Computed values

α-Pb3V2O8; r2SCAN+U; density 7.10 g/cm³; energy above competing phases -4 meV/atom
ScSbS3 (R3m); r2SCAN+rVV10; density 3.85 g/cm³; energy above competing phases 79 meV/atom; cohesive energy 4.44 eV/atom
Zr2MnIn (Pmma); DFT-r2SCAN; density 7.07 g/cm³
Mg3Fe12Ni8B6 (Fm-3m); DFT-r2SCAN; density 6.90 g/cm³; energy above competing phases 80 meV/atom; cohesive energy 4.83 eV/atom; states at Fermi level 0.66 per eV per atom